compound & symmetry & functional & remark & net moment [μB per formula unit] \\
\hline
CrIBr2 & #12 & r²SCAN+rVV10 & the magnetic order is undecided & 3.0 \\